Calculations on ordered V5In0.5Ga0.5 (space group C2/m) ((100)-plane biaxial strain: +2%, cell clamped out of plane) with PET-OMAD-S (machine-learned potential) (remark: without LO-TO splitting) yield a highest phonon wavenumber at q = 0 (without LO–TO splitting) of 308 cm^-1.

Calculations on MnPt3Ga (space group C2/c) with r2SCAN yield a Mn-3d N(E_F) per eV per Mn atom of 0.22, a Pt-5d N(E_F) per eV per Pt atom of 0.31, a Ga-4s N(E_F) per eV per Ga atom of 0.066 and a Ga-4p N(E_F) per eV per Ga atom of 0.25.

Calculations on the (011) surface of BaIn2 (space group Imma) (terminated by Ba over In) with r2SCAN yield an outward relaxation of surface Ba atoms relative to the slab center of 0.09 angstrom.

With r2SCAN+rVV10, we obtain for Tl2(C2H2O4)(C2O4) (space group P2_1/c) a C 2p PDOS per atom integrated over occupied states of 1.9, a mean energy of the filled carbon 2p states measured from the valence band edge of -6.87 eV, an O 2p PDOS per atom integrated over occupied states of 4.7 and a mean energy of the filled oxygen 2p states measured from the valence band edge of -3.80 eV.